{"compound": "NaGe3AsP2", "space_group": "Pmc2_1, orthorhombic", "method": "r²SCAN", "effective mass of electrons [m0]": 0.45}
{"compound": "Li4SnVO6", "space_group": "C2, monoclinic", "method": "r²SCAN+U", "effective mass of electrons [m0]": 6.10}
{"compound": "BeHg2TeSe2", "space_group": "Cmc2_1, orthorhombic", "method": "HISS", "effective mass of electrons [m0]": 0.11}
{"compound": "MgVI3Br", "space_group": "C2/m, monoclinic", "method": "r²SCAN+D3(BJ)", "remark": "doubtful", "effective mass of electrons [m0]": 1.29}